Calculated properties

r2SCAN predicts that FePdP (iron palladium phosphide) (P4/nmm) has a unit cell volume (6 atoms) of 75.92 Å³ and a volume per atom of 12.65 Å³. r2SCAN+rVV10 predicts that RaCO3 (radium carbonate) (Pmmn) has a unit cell volume (10 atoms) of 140.2 Å³. MS2 gives LiZrIrGe (lithium zirconium iridium germanide) (F-43m) a unit cell volume of 241.0 Å³ and a number of formula units Z of 4. r2SCAN+rVV10 gives WO2 (tungsten dioxide) (Pbcn) a unit cell volume of 130.1 Å³, a number of atoms in the cell of 12 and a volume per atom of 10.85 Å³. r2SCAN+rVV10 gives C8H8CaO8 (P-1) a unit cell volume (Z = 2) of 463.5 Å³. PBEsol predicts that 3C-SiC (F-43m) has a unit cell volume of 82.70 Å³, a number of atoms in the cell of 8 and a volume per atom of 10.34 Å³. HSE06 predicts that AsIn3S3 (Cm) has a unit cell volume of 397.2 Å³ and a number of formula units Z of 2. r2SCAN gives Ir2Pt2Ga3Ge4 (iridium platinum gallium germanide) (R-3m) a unit cell volume (hexagonal axes, Z = 3) of 558.0 Å³ and a volume per atom of 16.91 Å³. SevenNet-0 (machine-learned potential) gives intermetallic TiNb3Pd12 (P-3m1) a unit cell volume (16 atoms) of 249.9 Å³ and a volume per atom of 15.62 Å³. r2SCAN+rVV10 gives AuCaSeTe2Y (Cmcm) a unit cell volume (Z = 4) of 644.6 Å³ and a volume per atom of 26.86 Å³. PBE gives InP (indium(III) phosphide) a unit cell volume of 211.6 Å³ and a number of atoms in the cell of 8. PET-OMat-S+D3(BJ) (machine-learned potential) predicts that SnGeSSe3 (P3m1) has a unit cell volume of 139.7 Å³ and a number of formula units Z of 1. r2SCAN predicts that Li8Al (I4/mmm) has a unit cell volume of 341.8 Å³ and a number of atoms in the cell of 18. r2SCAN+rVV10 predicts that Ba3Lu2O6 (barium lutetium oxide) (I4/mmm) has a unit cell volume of 390.6 Å³ and a number of formula units Z of 2. optB88-vdW gives SO3 (sulphur trioxide) (P2_1/c) a unit cell volume of 198.2 Å³ and a number of formula units Z of 4. r2SCAN+rVV10 predicts that O3Se3Sn4Te2 (Pm) has a unit cell volume (12 atoms) of 287.8 Å³. PET-OMat-S (machine-learned potential) predicts that SrCu2O2 (I41/amd) has a unit cell volume of 300.0 Å³ and a number of atoms in the cell of 20. r2SCAN predicts that Li3O4RbSi (P2) has a unit cell volume (Z = 1) of 133.1 Å³ and a volume per atom of 14.79 Å³. PW91 gives BaCaHf2O6 (P4/mmm) a unit cell volume (10 atoms) of 142.9 Å³. PET-OMat-S (machine-learned potential) gives intermetallic BaLi2Pd (Cmcm) a unit cell volume of 417.4 Å³ and a number of atoms in the cell of 16. PET-OMat-S (machine-learned potential) predicts that intermetallic VNi (P4/nmm) has a unit cell volume of 48.16 Å³ and a number of formula units Z of 2. HSE12s gives intermetallic Fe3MnPtNi7 (Pmmm) (remark: doubtful: the cell isn't fully relaxed) a unit cell volume of 158.8 Å³ and a number of atoms in the cell of 12. r2SCAN gives Na2TiNi2S4 (C2/m) a unit cell volume of 301.5 Å³ and a number of formula units Z of 2. HSE06 predicts that intermetallic AlGa2 (I4/mmm) has a unit cell volume (Z = 2) of 105.8 Å³. PET-OMat-S (machine-learned potential) gives intermetallic CaNiSn (P4/nmm) a unit cell volume (Z = 2) of 136.4 Å³. r2SCAN+D4 predicts that Cd(OH)2 (Pmn21) has a unit cell volume of 97.10 Å³ and a number of atoms in the cell of 10. r2SCAN+rVV10 predicts that Tl2PtSe2 (thallium platinum selenide) (Cmmm) has a unit cell volume of 259.8 Å³ and a number of atoms in the cell of 10. r2SCAN gives CrCl2 (Pnnm) a unit cell volume (6 atoms) of 139.0 Å³. r2SCAN+U gives LiMnFeF6 (lithium manganese iron fluoride) (R3) a unit cell volume (hexagonal axes) of 322.6 Å³, a number of formula units Z of 3 and a volume per atom of 11.95 Å³. optPBE-vdW predicts that CaMgSn2Al (I-4m2) has a unit cell volume (10 atoms) of 264.8 Å³. r2SCAN predicts that Y7CdZr8N16 (yttrium cadmium zirconium nitride) (P-1) has a unit cell volume of 419.8 Å³ and a number of formula units Z of 1. SCAN+rVV10 predicts that W4MoC4 (I4/m) has a unit cell volume of 196.0 Å³ and a number of atoms in the cell of 18.